Calculated properties

| compound | space group | case | theory | remark | γ$_{el}$ [mJ/(mol K²)] | experiment |
|---|---|---|---|---|---|---|
| Nb$_3$WMo$_8$ | #71 | - | PBEsol+DMFT | - | 16.45 | - |
| Ti$_4$CoCu$_8$Al$_3$ | #123 | external pressure of 8 GPa | PBEsol+DMFT | - | 56.93 | - |
| V$_5$Ge$_3$ | #193 | - | PBEsol+DMFT | - | 28.936 | - |
| Hf$_2$NbN | #65 | - | PBEsol+DMFT | - | 5.036 | - |
| ReFeB2 | Amm2 | - | PBEsol+DMFT | - | 27.560 | - |
| SnFe$_3$Ge$_2$ | #191 | ε_[11-20] = -1.5%, uniaxial | PBEsol+DMFT | - | 132.66 | - |
| ZrTi$_2$O | #65 | - | PBEsol+DMFT | - | 7.764 | - |
| ZrV$_2$Te$_6$ | #12 | sheet, number of layers: 2 | PBEsol+DMFT | doubtful: the cells may differ in a second way, such as a distortion that only some of them made, so their differences needn't come from the stated change | 65.241 | - |
| SrRhGa$_3$ | #107 | - | PBEsol+DMFT | - | 6.980 | - |
| ScTiIr$_2$ | #65 | keeping the ScHfIr$_2$ lattice | PBEsol+DMFT | - | 6.852 | - |
| NiAs-type titanium(II) sulfide (TiS) | - | - | PBEsol+DMFT | - | 4.748 | - |
| TaW4MoAs6 | P3m1 | - | PBEsol+DMFT | - | 30.61 | - |
| Pt4AgPdPb2 | I4/mmm | - | PBEsol+DMFT | - | 10.456 | - |
| Rh$_3$Co$_2$ | #65 | - | PBEsol+DMFT | - | 43.120 | - |
| chromium titanium aluminium carbide (TiCr$_2$AlC$_2$) | #194 | - | PBEsol+DMFT | - | 17.208 | - |
| vanadium metal (V) | #227 | - | PBEsol+DMFT | - | 4.454 | V (Im-3m): Sommerfeld coefficient 9.26 mJ/(mol K²) (low-temperature calorimetry) |
| (1 1 0)-oriented Ir$_5$CoAl$_4$ surface | #123 | 4.2-Å-thick slab | PBEsol+DMFT | - | 92.79 | - |
| Ti$_4$S$_3$O$_3$ | #5 | - | PBEsol+DMFT | - | 26.74 | - |
| HfZrTiSe6 | P3m1 | on the lattice of HfZrTiS6 | PBEsol+DMFT | - | 2.475 | - |
| Ru2PtIn | I4/mmm | - | PBEsol+DMFT | - | 11.148 | - |
| TiCo$_2$Al$_2$ | #139 | external pressure of 2 GPa | PBEsol+DMFT | - | 33.340 | - |
| CuV$_2$Se$_4$ | #12 | - | PBEsol+DMFT | - | 26.789 | - |
| ZrNi$_4$Sn | #216 | keeping the ZrNi$_4$Zn lattice | PBEsol+DMFT | - | 19.212 | - |
| FeCu$_4$CoAl$_6$ | #38 | - | PBEsol+DMFT | - | 18.54 | - |
| PtRu$_2$NiGe$_4$ | #6 | - | PBEsol+DMFT | - | 3.720 | - |
| Ti$_2$Mo | #63 | - | PBEsol+DMFT | - | 10.494 | - |
| A15 Mo$_3$Pt | - | - | PBEsol+DMFT | - | 11.752 | - |
| Sc$_2$Ru$_3$Pt | #166 | - | PBEsol+DMFT | - | 10.860 | - |
| VMnSe$_2$ | #115 | - | PBEsol+DMFT | - | 38.436 | - |
| tricobalt phosphide (Co$_3$P) | #82 | keeping the Mn$_3$P lattice | PBEsol+DMFT | - | 41.20 | - |
| NbSn$_2$S$_3$Te$_2$Se | #8 | - | PBEsol+DMFT | - | 9.243 | - |
| NiAuAgIn2 | P3m1 | - | PBEsol+DMFT | - | 7.300 | - |